formula  space group  method  remark  result
CuNbS3  Pnma, no. 62  r2SCAN with spin–orbit coupling  The undoped crystal's own electrons and holes change the coefficient by 10 μV/K or more up to 10¹⁹ per cm³ at 600 K and up to 10²⁰ at 900 K, and the second set's often at heavier doping and lower temperature too. Those values hang on the gap, and on giving electrons and holes the same relaxation time. r2SCAN usually makes a gap too narrow  ratio of c-axis electrical conductivity to relaxation time at 300 K without doping 5e-05 ×10¹⁸ per Ω m s; ratio of c-axis electrical conductivity to relaxation time at 600 K without doping 0.017 ×10¹⁸ per Ω m s; ratio of c-axis electrical conductivity to relaxation time at 900 K without doping 0.15 ×10¹⁸ per Ω m s
monolayer WSSe (Se side down) supported on Sb(0001)  -  r2SCAN+rVV10  -  unrelaxed work of separation W_sep 0.251 J m-2; interfacial separation d_int 3.59 Å; WF of the contact 4.18 eV; vacuum level shift on adding the 2D layer 0.625 eV
film of NaCl(100) on Nb2Se9(001)  -  r2SCAN+rVV10  -  interface separation energy 0.191 J m-2; shortest distance across the interface 3.44 Å; interfacial dipole shift 0.168 eV
RbAu (rubidium auride)  Pm-3m, no. 221  DFT-r2SCAN  -  Rb–Au nearest-neighbor distance 3.55 Å